Simulation summary

compound	symmetry	method	remark	result
Fe4CoPd	Pm	DFT-PBE	another spin order may be lower	total magnetic moment per formula unit 12.37 Bohr magnetons
Si2Se	Pmmn, No. 59	r²SCAN+rVV10	-	magnetic moment 0.00 μB/formula unit
manganese aluminum	Pm-3m, No. 221	hybrid DFT (HSE06)	another spin order may be lower	total spin moment 3.69 μB per formula unit
KY(SO4)2	C2	DFT (r2SCAN)	-	net moment per formula unit 0.00 μB
Sr2RuSnO6	P4/mmm, No. 123	AM05	another spin order may be lower	net magnetisation 1.00 μB per formula unit
NaMnTi3O8	Cm, No. 8	PBE+U	another spin order may be lower	net magnetisation 4.00 μB per formula unit
Be2B2O5	Pbcn	DFT (r2SCAN)	-	magnetic moment per formula unit 0.00 μB
MnAu	Pm-3m, No. 221	DFT-PBE	not the ground state	total spin moment per formula unit 4.15 μB
La5Ge3	P63/mcm	r²SCAN+D3	-	net moment 1.42 μB/formula unit
Ba7In(BO3)6	R-3	DFT (r2SCAN)	-	total magnetic moment per formula unit 1.00 μB
NiFe	Pm-3m, No. 221	DFT (LDA)	-	magnetic moment per formula unit 3.43 μB
Ti8N5	P-4m2	DFT (r2SCAN)	-	magnetic moment 0.00 μB/formula unit
PrGaSe2	Pm, No. 6	DFT-PBEsol	another spin order may be lower	net magnetic moment 2.01 μB/formula unit
nickel orthotellurate	R3, No. 146	vdW-DF2	-	total magnetic moment 2.0 μB/formula unit
RbNb3S6	P-62m, No. 189	r²SCAN+rVV10	-	net magnetisation 0.70 μB per formula unit
CeCuIn	P-62m	DFT (r2SCAN)	the magnetic order is undecided	magnetic moment 1.28 μB per formula unit